{"compound": "Sc2AgAl2", "space_group": "P4/mbm", "method": "r²SCAN", "main component Vzz of the EFG tensor at Al [×10²¹ V/m²]": -1.81, "quadrupole asymmetry parameter for aluminum": 0.35, "absolute value of the nuclear quadrupole coupling constant of aluminum [MHz]": 6.43, "highest Al NQR frequency [MHz]": 1.88}
{"compound": "MgGa₆Sn", "space_group": "Amm2", "method": "r²SCAN", "main component Vzz of the EFG tensor at Mg [×10²¹ V/m²]": 0.12, "quadrupole asymmetry parameter for magnesium": 0.45, "absolute value of the nuclear quadrupole coupling constant of magnesium [MHz]": 0.588, "highest Mg NQR frequency [MHz]": 0.170, "main component Vzz of the EFG tensor at Sn [×10²¹ V/m²]": -7.02, "quadrupole asymmetry parameter for tin": 0.33}
{"compound": "EuRuTeO₆", "space_group": "P3̄1c", "method": "r²SCAN", "main component Vzz of the EFG tensor at Ru [×10²¹ V/m²]": -12.7, "quadrupole asymmetry parameter for ruthenium": 0.59, "absolute value of the nuclear quadrupole coupling constant of ruthenium [MHz]": 142, "highest Ru NQR frequency [MHz]": 40.1, "main component Vzz of the EFG tensor at Te [×10²¹ V/m²]": 5.86, "quadrupole asymmetry parameter for tellurium": 0.34}
{"compound": "Ni₅ZrO₄(BO₃)₂", "space_group": "Pmc2₁", "method": "r2SCAN+U", "main component Vzz of the EFG tensor at Zr [×10²¹ V/m²]": 9.07, "quadrupole asymmetry parameter for zirconium": 0.75, "absolute value of the nuclear quadrupole coupling constant of zirconium [MHz]": 38.6, "highest Zr NQR frequency [MHz]": 10.6}
{"compound": "Hf3Zr2Sb2", "space_group": "C2/m", "method": "r²SCAN", "main component Vzz of the EFG tensor at Zr [×10²¹ V/m²]": 6.17, "quadrupole asymmetry parameter for zirconium": 0.58, "absolute value of the nuclear quadrupole coupling constant of zirconium [MHz]": 26.3, "highest Zr NQR frequency [MHz]": 7.45, "main component Vzz of the EFG tensor at Sb [×10²¹ V/m²]": 8.20, "quadrupole asymmetry parameter for antimony": 0.47}
{"compound": "Rb₂HgCdCl₆", "space_group": "I4/m", "method": "r2SCAN+rVV10", "main component Vzz of the EFG tensor at Rb [×10²¹ V/m²]": -2.47, "quadrupole asymmetry parameter for rubidium": 0.00, "absolute value of the nuclear quadrupole coupling constant of rubidium [MHz]": 7.96, "highest Rb NQR frequency [MHz]": 3.98, "main component Vzz of the EFG tensor at Cd [×10²¹ V/m²]": -0.29, "quadrupole asymmetry parameter for cadmium": 0.14}
{"compound": "Na₃GaCr₂S₆", "space_group": "C2/m", "method": "r²SCAN", "main component Vzz of the EFG tensor at Ga [×10²¹ V/m²]": 0.69, "quadrupole asymmetry parameter for gallium": 0.30, "absolute value of the nuclear quadrupole coupling constant of gallium [MHz]": 2.86, "highest Ga NQR frequency [MHz]": 1.45, "main component Vzz of the EFG tensor at Cr [×10²¹ V/m²]": 0.53, "quadrupole asymmetry parameter for chromium": 0.54}
{"compound": "Ba₂Sr₇", "space_group": "P3̄m1", "method": "r²SCAN", "main component Vzz of the EFG tensor at Ba [×10²¹ V/m²]": 0.09, "quadrupole asymmetry parameter for barium": 0.41, "absolute value of the nuclear quadrupole coupling constant of barium [MHz]": 0.537, "highest Ba NQR frequency [MHz]": 0.276}